DFT results

* ordered ZnS₀.₆Se₀.₂Te₀.₂ (Imm2, no. 44): rSCAN conventional cell volume 436.2 Å³, number of atoms in the cell 20
* CsCl-type TiCu: PBEsol conventional cell volume (2 atoms) 28.13 Å³
* Co₃Ir (P6̄m2, no. 187): r²SCAN conventional cell volume (Z = 1) 47.73 Å³
* GeS (Pnma): r2SCAN+rVV10 conventional cell volume (24 atoms) 511.7 Å³
* LiPt (P-6m2): r²SCAN conventional cell volume (2 atoms) 27.52 Å³
* NaPbAs (P4/nmm, no. 129): PBEsol conventional cell volume (Z = 2) 177.8 Å³, volume per atom 29.63 Å³
* LaSc₂In₃ (P4/mmm, no. 123): PET-OMat-S (machine-learned potential) conventional cell volume 151.4 Å³, number of formula units Z 1
* RbLaF₄ (R3̄m, no. 166): MACE-MPA-0+D3(BJ) (machine-learned potential) conventional cell volume (hexagonal axes) 349.8 Å³, number of atoms in the cell 18
* Nb (niobium metal) (Cccm, no. 66): HSE06 conventional cell volume 220.0 Å³, number of atoms in the cell 12
* RbCdSbBr₆ (P312, no. 149): optPBE-vdW conventional cell volume (9 atoms) 341.2 Å³
* Ta2NbMo2C5 (I4/mmm): PET-OMat-S (machine-learned potential) conventional cell volume 218.9 Å³, number of atoms in the cell 20, volume per atom 10.95 Å³
* In₄GaP₂As₃ (C2, no. 5): PET-MAD-S 1.6 (machine-learned potential) conventional cell volume 521.7 Å³, number of formula units Z 2
* NbP (niobium phosphide) (I4₁md, no. 109): r²SCAN conventional cell volume (8 atoms) 127.5 Å³
* ordered Mg₀.₅Zn₀.₅GeO₂ (Pm, no. 6): PBEsol conventional cell volume 111.0 Å³, number of atoms in the cell 8
* MoGeSi (Pnma, no. 62): PBEsol conventional cell volume (Z = 4) 177.0 Å³, volume per atom 14.75 Å³
* Cu2GaAlSe4 (I-42m): PBEsol conventional cell volume 341.8 Å³, number of formula units Z 2
* TaAuZn₂ (Fm3̄m, no. 225): vdW-DF-cx conventional cell volume 245.1 Å³, number of atoms in the cell 16, volume per atom 15.32 Å³
* LaNdCu₂O₄ (P3̄m1, no. 164): r²SCAN conventional cell volume 141.3 Å³, number of atoms in the cell 8
* InSe (indium monoselenide) (I4/mmm, no. 139): r2SCAN+D4 conventional cell volume 197.9 Å³, number of formula units Z 4, volume per atom 24.74 Å³
* CoIr₃ (Pm3̄m, no. 221): PBEsol conventional cell volume (Z = 1) 52.67 Å³, volume per atom 13.17 Å³
* ordered In₀.₅GaAl₀.₅O₃ (R3, no. 146): MACE-MPA-0 (machine-learned potential) conventional cell volume (hexagonal axes) 310.4 Å³, number of atoms in the cell 30, volume per atom 10.35 Å³
* Pt₁₂GaSn₃ (P4/mmm, no. 123): r²SCAN conventional cell volume 255.4 Å³, number of formula units Z 1
* R8 Ge (R-3): GFN1-xTB (tight binding) conventional cell volume (hexagonal axes) 538.1 Å³, number of atoms in the cell 24
* CuAl6Ge2 (P-62m): LDA conventional cell volume 143.4 Å³, number of atoms in the cell 9, volume per atom 15.94 Å³
* GdIr₄Cu₂Zn₆ (Immm, no. 71): PBE+U conventional cell volume 407.9 Å³, number of formula units Z 2
* ZnO (zinc(II) oxide) (P6₃/mmc, no. 194): PBE+D3(BJ) conventional cell volume 57.10 Å³, number of atoms in the cell 4, volume per atom 14.28 Å³
* Sr₂TiPbO₆ (P4/mmm, no. 123): SevenNet-0 (machine-learned potential) conventional cell volume (10 atoms) 139.6 Å³
* SrCaAg2Au2Si4 (C222): MACE-MPA-0 (machine-learned potential) conventional cell volume 398.9 Å³, number of atoms in the cell 20, volume per atom 19.95 Å³
* InGaS2 (C2/c): r2SCAN+rVV10 conventional cell volume 379.7 Å³, number of formula units Z 4, volume per atom 23.73 Å³
* Hf₂TiN₂ (R3m, no. 160): SevenNet-0 (machine-learned potential) conventional cell volume (hexagonal axes) 199.0 Å³, number of formula units Z 3, volume per atom 13.26 Å³
* Zn8Se2Te3S3 (Pm): Stillinger-Weber (force field) conventional cell volume 382.7 Å³, number of atoms in the cell 16, volume per atom 23.92 Å³
* Cs₉I₇ (C2/m, no. 12): r²SCAN conventional cell volume (Z = 2) 2141 Å³